When barium nickelate (BaNiO3) (Pnma, No. 62) is calculated with Boltzmann equation in the hybrid HSE06, the fractional contribution of the wave-like channel to κph at T = 300 K (BTE, HSE06 force constants) is 4.12 %, the lattice thermal conductivity anisotropy κ_max/κ_min at 300 K (HSE06) is 14.1, the phonon thermal conductivity κph at 300 K in the direction of poorest heat conduction, calculated with HSE06 is 2.76 W/m-K, the average frequency-normalised phonon broadening at 300 K at the HSE06 level is 1.3 % and the average κL at 300 K (HSE06, BTE) is 14.89 W/m-K.